compound	space group	case	lab value	method	remark	ΔH_f [eV/atom]
Ni₃N₂	No. 167	-	-	vdW-DF-cx	-	0.18
ordered InP₀.₂₅As₀.₅Sb₀.₂₅	No. 115	-	-	r2SCAN+D3(BJ)	doubtful: it includes the strain energy of another functional's geometry	-0.30
hexagonal lanthanum(III) chloride	-	-	formation enthalpy -1071.1 kJ/mol (298.15 K)	r2SCAN+rVV10	-	-2.87
AlTiBO₅	No. 14	nonmagnetic calculation	-	r2SCAN+U	-	-3.13
Ti₃O	No. 149	-	-	r2SCAN	-	-1.52
LaHg₃Al	No. 107	-	-	PBEsol	-	-0.43
BaAg₂SbTe₄	No. 23	-	-	r2SCAN+rVV10	-	-0.50
TiW₃CN₃	No. 38	-	-	HSE06	-	-0.59